{"formula": "Ir2ReO6", "sg": "P42/mnm", "case": "(110) surface", "xc": "r²SCAN", "work function [eV]": 5.42}
{"formula": "tetragonal Sc₄Zr(110) surface", "sg": "I4/m", "case": "15.2 Å thick film", "xc": "r2SCAN+SOC", "work function [eV]": 2.95}
{"formula": "tetragonal Sc₂RuAu(100) surface", "sg": "P4/mmm", "case": "top layer half a plane of RuAu, then 2 Sc", "xc": "r²SCAN", "work function [eV]": 3.87}
{"formula": "L12 Mn₃Ir(100) surface", "case": "top layer MnIr, then 2 Mn", "xc": "r²SCAN", "work function [eV]": 4.52}
{"formula": "La3Rh7As4", "sg": "C2/m", "case": "(111) surface", "xc": "r²SCAN", "work function [eV]": 3.56}
{"formula": "orthorhombic Bi₂Sb(071) surface", "sg": "Imma", "xc": "r2SCAN+rVV10", "work function [eV]": 4.21}
{"formula": "hexagonal TmMgGa(0001) surface", "sg": "P6̄2m", "case": "top layer Tm₃Ga, then Mg₃Ga₂", "xc": "r²SCAN", "work function [eV]": 3.60}
{"formula": "trigonal Sc₂Ti₅Ge₂N₁₀(0001) surface", "sg": "P3̄m1", "xc": "r2SCAN+rVV10", "work function [eV]": 5.24}